Simulation summary

When Ra2MgPoO6 in Fm-3m is calculated with DFT-r2SCAN, the average QTAIM charge of Ra is 1.62 e, the average QTAIM charge of Mg is 1.78 e, the average QTAIM charge of Po is 2.94 e and the average QTAIM charge of O is -1.33 e.
When orthorhombic Cs2HgBrCl3 in #71 is calculated with r2SCAN+rVV10, the average QTAIM charge of Cs is 0.87 e, the average QTAIM charge of Hg is 0.88 e, the average QTAIM charge of Br is -0.56 e and the average QTAIM charge of Cl is -0.69 e.
When monoclinic Sr3CuAu3 in #12 is calculated with DFT-r2SCAN, the average QTAIM charge of Sr is 1.37 e, the average QTAIM charge of Cu is -0.33 e and the average QTAIM charge of Au is -1.26 e.
When BaPd in Cmcm is calculated with DFT-r2SCAN, the average QTAIM charge of Ba is 1.15 e and the average QTAIM charge of Pd is -1.15 e.
We ran r2SCAN+rVV10 on monoclinic In4GaS6 in #9 and found that its average QTAIM charge of In is 1.08 e, its average QTAIM charge of Ga is 1.31 e and its average QTAIM charge of S is -0.93 e.
When Cu2InSn in Pmm2 is calculated with DFT-r2SCAN, the average QTAIM charge of Cu is -0.20 e, the average QTAIM charge of In is 0.25 e and the average QTAIM charge of Sn is 0.14 e.
When tetragonal La6CuAu in #139 is calculated with DFT-r2SCAN, the average QTAIM charge of La is 0.50 e, the average QTAIM charge of Cu is -1.26 e and the average QTAIM charge of Au is -1.77 e.
When monoclinic Y2CuPdO6 in #14 is calculated with r2SCAN+U, the average QTAIM charge of Y is 2.26 e, the average QTAIM charge of Cu is 1.24 e, the average QTAIM charge of Pd is 1.41 e and the average QTAIM charge of O is -1.19 e.
We ran DFT-r2SCAN on RhSn4 in P3121 and found that its average QTAIM charge of Rh is -0.89 e and its average QTAIM charge of Sn is 0.22 e.
When orthorhombic WNi2Pt in #62 is calculated with DFT-r2SCAN, the average QTAIM charge of W is 1.10 e, the average QTAIM charge of Ni is -0.08 e and the average QTAIM charge of Pt is -0.94 e.
We ran DFT-r2SCAN on hexagonal CsTlSc2S4 in #187 and found that its average QTAIM charge of Cs is 0.78 e, its average QTAIM charge of Tl is 0.62 e, its average QTAIM charge of Sc is 1.89 e and its average QTAIM charge of S is -1.30 e.
When triclinic AuSb2Xe2F12 in #2 is calculated with r2SCAN+rVV10, the average QTAIM charge of Au is 0.93 e, the average QTAIM charge of Sb is 3.38 e, the average QTAIM charge of Xe is 0.37 e and the average QTAIM charge of F is -0.70 e.
When LaPd2In4 in Pnma is calculated with DFT-r2SCAN, the average QTAIM charge of La is 1.41 e, the average QTAIM charge of Pd is -0.99 e and the average QTAIM charge of In is 0.14 e.
When Sc4AgZn3 in R-3m is calculated with DFT-r2SCAN, the average QTAIM charge of Sc is 1.48 e, the average QTAIM charge of Ag is -1.64 e and the average QTAIM charge of Zn is -1.42 e.
We ran DFT-r2SCAN on Ag3Sc(PO4)2 in C2/m and found that its average QTAIM charge of Ag is 0.69 e, its average QTAIM charge of Sc is 2.22 e, its average QTAIM charge of P is 3.87 e and its average QTAIM charge of O is -1.51 e.
We ran DFT-r2SCAN on rhombohedral Ca2Pd3Sn2 in #160 and found that its average QTAIM charge of Ca is 1.37 e, its average QTAIM charge of Pd is -0.86 e and its average QTAIM charge of Sn is -0.07 e.
We ran r2SCAN+rVV10 on triclinic C16H14FeN2O4S in #2 and found that its average QTAIM charge of N is -1.34 e, its average QTAIM charge of H is 0.11 e, its average QTAIM charge of Fe is 1.04 e, its average QTAIM charge of C is 0.32 e, its average QTAIM charge of O is -1.20 e and its average QTAIM charge of S is -0.26 e.
We ran r2SCAN+rVV10 on Tl2Hg2PtBr8 in C2/m and found that its average QTAIM charge of Tl is 0.72 e, its average QTAIM charge of Hg is 0.71 e, its average QTAIM charge of Pt is 0.33 e and its average QTAIM charge of Br is -0.40 e.
We ran DFT-r2SCAN on hexagonal YPbH in #187 and found that its average QTAIM charge of Y is 1.68 e, its average QTAIM charge of Pb is -0.93 e and its average QTAIM charge of H is -0.75 e.
We ran DFT-r2SCAN on orthorhombic SrLaNi2Ge4 in #38 and found that its average QTAIM charge of Sr is 1.36 e, its average QTAIM charge of La is 1.52 e, its average QTAIM charge of Ni is -0.44 e and its average QTAIM charge of Ge is -0.50 e.
We ran r2SCAN+U+rVV10 on triclinic TlMoHCl6 in #1 and found that its average QTAIM charge of Tl is 0.81 e, its average QTAIM charge of Mo is 1.99 e, its average QTAIM charge of H is 0.41 e and its average QTAIM charge of Cl is -0.53 e.
We ran DFT-r2SCAN on orthorhombic RbRhNp2S4 in #63 and found that its average QTAIM charge of Rb is 0.81 e, its average QTAIM charge of Rh is 0.02 e, its average QTAIM charge of Np is 1.84 e and its average QTAIM charge of S is -1.13 e.
We ran DFT-r2SCAN on monoclinic ZrMn5P3 in #11 and found that its average QTAIM charge of Zr is 1.66 e, its average QTAIM charge of Mn is 0.52 e and its average QTAIM charge of P is -1.41 e.
We ran DFT-r2SCAN on monoclinic CaPO3 in #14 and found that its average QTAIM charge of Ca is 1.66 e, its average QTAIM charge of P is 3.03 e and its average QTAIM charge of O is -1.56 e.